Simulation summary

Task: estimate the r²SCAN result for tetragonal Ti₂NbPd [P4/mmm].
Answer: bulk modulus K 153 GPa